DFT results

Calculations on Mo3N2 (R-3m) with DFT-r2SCAN yield a states at the Fermi level per eV per atom of its element (Mo 4d) of 0.75 and a states at the Fermi level per eV per atom of its element (N 2p) of 0.11. Calculations on Y2RhSi3 (Fmmm) with DFT-r2SCAN yield a states at the Fermi level per eV per atom of its element (Y 4d) of 0.31, a states at the Fermi level per eV per atom of its element (Rh 4d) of 0.18 and a states at the Fermi level per eV per atom of its element (Si 3p) of 0.12.